Computed values

cubic ZrIr2In (Fm-3m)
functional: TM
conventional cell volume: 273.3 Å³
number of formula units Z: 4
volume per atom: 17.08 Å³